{"compound": "Sr4Sn3O10", "space_group": "I4/mmm", "method": "SevenNet-0 (machine-learned potential)", "conventional cell volume [Å³]": 493.4, "number of atoms in the cell": 34}
{"compound": "Nb2HgZn2Al2Si2", "space_group": "Cmcm, No. 63", "method": "r2SCAN", "conventional cell volume [Å³]": 1167, "number of formula units Z": 8}
{"compound": "cesium graphite (CsC8)", "space_group": "P6/mmm, No. 191", "method": "PBEsol", "conventional cell volume [Å³]": 125.2, "number of atoms in the cell": 9}
{"compound": "GeTe", "space_group": "Pnma", "method": "r2SCAN+D4", "conventional cell volume (8 atoms) [Å³]": 229.6}
{"compound": "Li2Zn3S4", "space_group": "P-4m2, No. 115", "method": "r2SCAN", "conventional cell volume [Å³]": 162.6, "number of formula units Z": 1}
{"compound": "Nb2Mo7W5", "space_group": "Pm", "method": "PET-MAD-S 1.6 (machine-learned potential)", "conventional cell volume [Å³]": 225.6, "number of formula units Z": 1}
{"compound": "CsKNpS3", "space_group": "C2/c, No. 15", "method": "r2SCAN+rVV10", "conventional cell volume [Å³]": 811.4, "number of formula units Z": 4}
{"compound": "CuP2", "space_group": "P21/c", "method": "PBE", "conventional cell volume [Å³]": 195.3, "number of atoms in the cell": 12}